Sn₃InIr₂Ba₂ (Cm)
functional: r²SCAN
C44: 56.6 GPa
C55: 26.5 GPa
C66: 20.9 GPa
C15: -0.2 GPa
C25: 1.7 GPa
C35: 0.3 GPa

Er₂Mo₃O₁₀(SeO₃)₂·H₂O (P2₁/m)
functional: r²SCAN
C44: 30.9 GPa
C55: 39.9 GPa
C66: 29.1 GPa
C15: 3.9 GPa
C25: 2.5 GPa
C35: -2.7 GPa

AgSr₂Ba₈ (C2/m)
functional: r²SCAN
C44: 7.3 GPa
C55: 5.8 GPa
C66: 5.7 GPa
C15: -1.2 GPa
C25: -2.1 GPa
C35: 3.6 GPa

Ga₃Zn₅ (Cmmm)
functional: r²SCAN
remark: elastically unstable
C11: 149 GPa
C12: 47.7 GPa
C13: 45.6 GPa
C22: 143 GPa
C23: 43.5 GPa
C33: 140 GPa

Sc₂CaTe₄ (P2/m)
functional: r²SCAN+rVV10
C46: 8.2 GPa

Al₂Ni₄Y₂Ca (C2/m)
functional: r²SCAN
C46: 11.7 GPa

Pd₅Si₃ (C2/c)
functional: r²SCAN
C44: 38.3 GPa
C55: 57.5 GPa
C66: 49.7 GPa
C15: 11.6 GPa
C25: -1.5 GPa
C35: 10.7 GPa

Ca3Ga2GeSi (Imm2)
functional: r²SCAN
C11: 144 GPa
C12: 18.1 GPa
C13: 26.2 GPa
C22: 92.6 GPa
C23: 24.1 GPa
C33: 122 GPa

BiLa₂O₅ (C2)
functional: r²SCAN
C11: 186 GPa
C12: 58.6 GPa
C13: 56.9 GPa
C22: 129 GPa
C23: 57.2 GPa
C33: 197 GPa

P3N3Br3F3 (Cmc21)
functional: r²SCAN+rVV10
C11: 22.2 GPa
C12: 12.1 GPa
C13: 5.4 GPa
C22: 17.1 GPa
C23: 3.4 GPa
C33: 21.6 GPa

AlCuEr (P-62m)
functional: r²SCAN
C11: 145 GPa
C12: 56.3 GPa
C13: 78.1 GPa
C33: 123 GPa
C44: 71.8 GPa

Al₄InTe₇ (Pmn2₁)
functional: r²SCAN+rVV10
C11: 42.1 GPa
C12: 12.4 GPa
C13: 7.3 GPa
C22: 44.3 GPa
C23: 2.6 GPa
C33: 45.6 GPa

Ga₂Cu₃Sr₂ (C2/m)
functional: r²SCAN
C11: 98.6 GPa
C12: 35.8 GPa
C13: 22.1 GPa
C22: 92.5 GPa
C23: 43.2 GPa
C33: 107 GPa

AlZr₄ (I4/m)
functional: r²SCAN
C11: 141 GPa
C12: 75.3 GPa
C13: 76.7 GPa
C33: 124 GPa
C44: 56.7 GPa
C66: 43.9 GPa

Rb(HF)(H2PO4) (Pna21)
functional: r²SCAN
C44: 7.2 GPa
C55: 8.6 GPa
C66: 4.2 GPa

AgAsS₂ (C2/c)
functional: r²SCAN
C46: -6.5 GPa

SrGe₂As₂ (P4₂mc)
functional: r²SCAN+rVV10
C11: 125 GPa
C12: 14.9 GPa
C13: 26.9 GPa
C33: 95.9 GPa
C44: 26.5 GPa
C66: 15.6 GPa

Mg3Zr2In3 (Pmmm)
functional: r²SCAN
C11: 140 GPa
C12: 54.5 GPa
C13: 44.6 GPa
C22: 136 GPa
C23: 37.5 GPa
C33: 133 GPa

Na₂CuV₂O₄F₆·2H₂O (P2₁/c)
functional: r²SCAN
C11: 120 GPa
C12: 35.3 GPa
C13: 26.8 GPa
C22: 85.6 GPa
C23: 33.8 GPa
C33: 61.1 GPa

BiZnBa₂As (Cmc2₁)
functional: r²SCAN+rVV10
C11: 68.0 GPa
C12: 27.2 GPa
C13: 28.2 GPa
C22: 49.2 GPa
C23: 24.5 GPa
C33: 58.8 GPa

Pt₂RhRuLa₆ (R3)
functional: r²SCAN
C15: 0.6 GPa

MgAl5 (P1)
functional: r²SCAN
C11: 122 GPa
C12: 48.3 GPa
C13: 54.5 GPa
C22: 113 GPa
C23: 62.6 GPa
C33: 115 GPa

PtRu₂Ti₃ (P4/mmm)
functional: r²SCAN
C11: 324 GPa
C12: 164 GPa
C13: 172 GPa
C33: 323 GPa
C44: 79.3 GPa
C66: 84.7 GPa

La2Cu2Ag (Cmmm)
functional: r²SCAN
C11: 89.3 GPa
C12: 54.6 GPa
C13: 52.2 GPa
C22: 71.7 GPa
C23: 42.4 GPa
C33: 74.6 GPa